DFT results

MgCo$_4$O$_8$ (C2/m, no. 12)
functional: HSE06
maximum absolute local magnetic moment on Co (atomic-sphere integration): 1.00 μ_B

C$_{28}$H$_{34}$CuN$_4$O$_6$ (P$\bar{1}$, no. 2)
functional: HSE06
maximum absolute local magnetic moment on Cu (atomic-sphere integration): 0.73 μ_B

LaPd$_4$Bi (F$\bar{4}$3m, no. 216)
functional: HSE06
maximum absolute local magnetic moment on Pd (atomic-sphere integration): 0.23 μ_B
maximum absolute local magnetic moment on Bi (atomic-sphere integration): 0.17 μ_B

Cs$_2$CuNiCl$_6$ (I4/mmm, no. 139)
functional: HSE06
maximum absolute local magnetic moment on Ni (atomic-sphere integration): 1.66 μ_B
maximum absolute local magnetic moment on Cu (atomic-sphere integration): 0.61 μ_B

Li$_4$CoF$_7$ (Imm2, no. 44)
functional: HSE06
maximum absolute local magnetic moment on Co (atomic-sphere integration): 3.25 μ_B

MgNiP$_4$O$_{12}$ (C2/c, no. 15)
functional: HSE06
maximum absolute local magnetic moment on Ni (atomic-sphere integration): 1.75 μ_B

Ni$_2$PdS$_4$ (Fd$\bar{3}$m, no. 227)
functional: HSE06
maximum absolute local magnetic moment on Ni (atomic-sphere integration): 0.84 μ_B
maximum absolute local magnetic moment on Pd (atomic-sphere integration): 0.55 μ_B
maximum absolute local magnetic moment on S (atomic-sphere integration): 0.16 μ_B

Li$_2$CaLaF$_8$ (I$\bar{4}$, no. 82)
functional: HSE06
maximum absolute local magnetic moment on F (atomic-sphere integration): 0.15 μ_B